compound, space group, method, ρ_calc [g/cc], density of states at the Fermi energy [per eV per atom]
cubic VMoRuGa, F-43m, DFT (PBEsol), 9.56, 1.14